Simulation summary

Fe3Si2O5(OH)4 (P31m) by r2SCAN+U → volume of the conventional unit cell 186.5 Å³, number of atoms in the cell 18
Mg₇H₁₀F₄ (C2/m) by HSE06 hybrid DFT → unit cell volume 659.0 Å³, number of atoms in the cell 42, volume per atom 15.69 Å³
Ga₂Ir₃Mn (Immm) by r2SCAN meta-GGA → volume of the conventional unit cell (Z = 4) 332.6 Å³, volume per atom 13.86 Å³
ordered Mg₀.₇₅Cd₀.₂₅O (Pm3̄m) by DFT (PBEsol) → unit-cell volume 85.81 Å³, number of atoms in the cell 8
B₆N₅P (P6̄2m) by rev-vdW-DF2 → unit cell volume 120.6 Å³, number of formula units Z 1
AgAs₃ (R3̄m) by r2SCAN+rVV10 → volume of the conventional unit cell (hexagonal axes, 12 atoms) 232.6 Å³
MoV₂O₈ (Cmm2) by r2SCAN meta-GGA → unit-cell volume (Z = 2) 289.0 Å³
La₃Ni₂O₆ (La-326) (I4/mmm) by r2SCAN+U → volume of the unit cell 304.7 Å³, number of formula units Z 2